First-principles data

[GGA-PBEsol] CuGaI₄ (I4̄): lowest zone-center optical phonon frequency (negative if imaginary) = 36.58 cm⁻¹
[DFT-LDA] La₂CoNiCu₂Si₄ (P4mm), periodic 1/1 multilayer: DOS near EF (about ±0.4 eV) = 0.557 states/eV per atom
[r²SCAN] W₄MoCr₅ (P4/mmm): log-log slope of magnetic moment versus volume = 21.2, bulk modulus of elasticity = 284 GPa
[r²SCAN+U] CaFe₂F₁₀ (Pc): cell volume per atom = 14.4 Å³/atom
[PBEsol, with the gap widened to HSE06's] Zn3BeTe4 (P-43m): high-frequency dielectric constant with the band gap corrected to the HSE06 value = 7.2, ε_static (Eg widened to the HSE06 value) = 9.6
[r²SCAN] Pt₂CoAl (I4/mmm): density of states at the Fermi level = 0.25 per eV per atom
[PBEsol0] antiperovskite Mg₃NAs (Pm3̄m): calculated direct band gap = 3.001 eV
[r²SCAN] Ag₈GeS₆ (Pmn2₁): calculated electronic band gap = 0.60 eV; vs lab value: Ag8GeS6 (α''): optical gap = 1.48 eV (293 K, absorption edge)
[r²SCAN] Li₄P₂O₇ (P1̄): vibrational frequency with the highest IR intensity = 911 cm⁻¹, highest infrared intensity among the vibrational modes = 1042 km/mol, ΣI_IR = 7297 km/mol, highest polar longitudinal optical phonon frequency = 1256 cm⁻¹
[MACE-MPA-0 (machine-learned potential)] NbZrW2C4 (Imma), Imma order with 46% unlike pairs: energy relative to the ordered P2/m structure = 3.026 meV atom⁻¹
[r²SCAN] Ag3Nb4O12 (R-3): calculated electronic band gap = 0.00 eV
[r²SCAN with HSE06 band edges] BaSi2P2 (P42mc), Ge on P's site: zero-phonon energy for electron capture at a centre of charge 0 = 0.73 eV, dFC (electron capture, initial charge state 0) = 0.20 eV, average phonon energy for electron capture in charge state 0 = 27 meV, lower bound on the electron–phonon coupling strength (Huang–Rhys S) for electron capture at defect charge 0 = 7.5, classical energy barrier to non-radiative electron capture by the defect in charge state 0 = 0.35 eV, free-to-bound emission peak (radiative electron capture, initial q = 0) = 0.53 eV